Computed values

rutile SnO2 [P42/mnm] was studied in SevenNet-0 (machine-learned potential), where its unit cell volume (Z = 2) equals 75.58 Å³.

Within PBEsol, As2 Cs1 O4 Rb1 [Pmc21] is found to have a unit-cell volume of 335.9 Å³ and a number of formula units Z of 2.